Simulation summary

* Ca3In2Si3O12 in Ia-3d: DFT-HSE06 calculated minimum vertical gap between the valence and conduction bands 5.67 eV
* MgCdTe2 in I-42d: r2SCAN+rVV10 m_h (∥ ab) 0.77 m0, c-axis hole mass m_h,c 0.78 m0
* LaSbSe in P4/nmm: r2SCAN+rVV10 NN Sb–Sb separation 3.01 Å, La–Se nearest-neighbor distance 3.07 Å
* MoO2 in Pa-3, shear strain of +3.6% between the [001] and [110] directions: DFT-HSE06 maximum spin magnetic moment on a single atom 2.057 Bohr magnetons